{"compound": "NiCuAl2", "space_group": "P-6m2", "method": "PBEsol", "density of states within about 0.2 eV of the Fermi energy [states/eV per atom]": 0.382, "Hill-averaged shear modulus GH [GPa]": 68.96, "Young's modulus E in the Hill approximation [GPa]": 177.1, "stiffness matrix element C11 [GPa]": 199.7, "stiffness matrix element C12 [GPa]": 91.60, "stiffness matrix element C13 [GPa]": 94.28}
{"compound": "MgHg2S3", "space_group": "I-4m2", "method": "PBEsol", "frequency of the lowest Γ-point optical mode (negative values denote imaginary frequencies) [1/cm]": 25.58, "mean κ_lat (T = 300 K) [W m⁻¹ K⁻¹]": 1.572, "κL (⊥ c, 300 K) [W m⁻¹ K⁻¹]": 1.948, "isotopically pure lattice thermal conductivity κ_pure at 300 K, averaged over x, y and z [W m⁻¹ K⁻¹]": 1.588}
{"compound": "LiZn2BS4", "space_group": "Pmn21", "method": "r2SCAN, at 0 K, by one route", "spontaneous polarization Ps [μC cm⁻²]": 68.2}
{"compound": "NaLiBeF4", "space_group": "R-3", "method": "r2SCAN", "V/N [Å^3/atom]": 11.9}